Computed values

crystal; symmetry; case; method; result; observed
indium nitride (In₁₃N₃); No. 160; wavelength: 633, thickness: 10; r2SCAN+rVV10, for the best-conducting or the mean polarisation; E_pl of the lowest plasmon mode (best-conducting or average polarization) 12.77 eV; -
rock-salt CaS; Fm-3m; +2% uniaxial strain along [001], other dimensions held; DFT (PBEsol); calculated VBM–CBM gap 2.2 eV; unstrained CaS (Fm-3m): band gap 4.41 eV